First-principles data

* tetragonal Ba<sub>2</sub>Au<sub>4</sub>GaSn<sub>3</sub> [P-4m2, tetragonal]: r2SCAN computed band gap with SOC 0.00 eV
* CePa3Se8 [R-3m]: r²SCAN+rVV10 net magnetization 0.25 μB/atom
* BaO<sub>2</sub> (110) on an Ag<sub>2</sub>BaS<sub>2</sub> (10-11) substrate, lattice match 2: r²SCAN+rVV10 interface separation energy 0.692 J/m^2, minimum interfacial distance 2.74 Å, interfacial dipole shift -1.31 eV
* K4Si23 [Pm-3n], (210) surface: r2SCAN surface energy σ 0.72 J/m^2
* orthorhombic InGa<sub>3</sub>As<sub>4</sub> [Pmm2, orthorhombic], +1% biaxial strain in the (010) plane: r²SCAN+D4 computed minimum direct band gap 0.534 eV [measured: In0.25Ga0.75As (alloy, F-43m): band gap 1.18 eV (film, strained on GaAs, optical measurement)]
* tetragonal Hf<sub>4</sub>ZnGa [P4/mcc, tetragonal], substitutional Cd on the Ga site (Cd<sub>Ga</sub>), 1 in 4: AM05 density of states within about 0.4 eV of the Fermi energy 1.037 states/eV per atom
* monoclinic CsRbSiTe<sub>2</sub>S [C2/m, monoclinic]: r²SCAN+rVV10 shifted to the HSE06 gap long-wavelength refractive index 2.08, electronic dielectric constant 4.34, real part of the complex refractive index at 589 nm 2.20, long-wavelength refractive-index anisotropy 0.244, birefringence Δn at 589 nm 0.333, ν<sub>d</sub> 12
* tetragonal LuCrO<sub>4</sub> [I4<sub>1</sub>22, tetragonal]: r²SCAN+U electron DOS effective mass 6.0 m_0, effective DOS N<sub>c</sub> (T = 300 K) 3.6e+20 cm⁻³, ΔE to next CB (same spin) 0.28 eV, E<sub>CBM</sub>(opposite spin) − E<sub>CBM</sub> 0.66 eV, m<sub>h</sub>* 5.4 m_0, density of states effective mass of holes 9.4 m_0
* monoclinic CsHgAlTe<sub>3</sub> [P2<sub>1</sub>/c, monoclinic], temperature: 300: Boltzmann equation in r²SCAN mean κ<sub>lat</sub> at T = 300 K obtained by solving the phonon Boltzmann equation with r2SCAN force constants 0.22 W/m-K, smallest principal value of the lattice thermal conductivity tensor at 300 K from the Boltzmann transport equation with r²SCAN 0.14 W/m-K, κ<sub>ph</sub> anisotropy ratio (max/min, 300 K, r2SCAN-BTE) 2.51, r2SCAN average phonon linewidth-to-frequency ratio at 300 K 4.6 %, r2SCAN coherence fraction κ<sub>C</sub>/(κ<sub>P</sub> + κ<sub>C</sub>) at 300 K 32 %
* monoclinic FrK<sub>5</sub>Cl<sub>6</sub> [C2/m, monoclinic]: HSE06 computed bandgap 6.23 eV
* triclinic C<sub>4</sub>H<sub>9</sub>N<sub>4</sub>Sb [P-1, triclinic]: r²SCAN+rVV10 average Bader volume of Sb 26.0 Å³, average Bader volume of C 8.6 Å³, average Bader volume of N 14.3 Å³, average Bader volume of H 7.0 Å³
* amorphous Hf64Zr36 oxide: r²SCAN+rVV10 (remark: a learned potential made the glass; this method failed its lab check; its conductivities tend to be low) AF thermal conductivity at 600 K 1.05 W/m-K